AcNaSeTe [#160] was studied in r2SCAN+rVV10, where its cell volume (hexagonal axes) equals 396.7 Å³, its number of formula units Z equals 3 and its volume per atom equals 33.06 Å³.
Within PET-MAD-S 1.6 (machine-learned potential), CdS [#194] is found to have a cell volume of 81.98 Å³ and a number of atoms in the cell of 4.
Within DFT-PBE, RuRhCo2 [P4/mmm] is found to have a cell volume (Z = 1) of 49.62 Å³ and a volume per atom of 12.40 Å³.
CdHg2SeTe2 [Cmc21] was studied in DFT (r2SCAN), where its cell volume (24 atoms) equals 798.1 Å³ and its volume per atom equals 33.25 Å³.
Hf₆NiSn₂ [#189] was studied in DFT (r2SCAN), where its cell volume (9 atoms) equals 185.6 Å³.
Within r2SCAN+rVV10, BeCaF₆K₂ [#225] is found to have a cell volume of 506.0 Å³ and a number of atoms in the cell of 40.
Within DFT-PBEsol, Br₆Cs₂HgPd [#139] is found to have a cell volume of 656.7 Å³ and a number of atoms in the cell of 20.
Within optB88-vdW, O₂Sn [#15] is found to have a cell volume (24 atoms) of 400.1 Å³.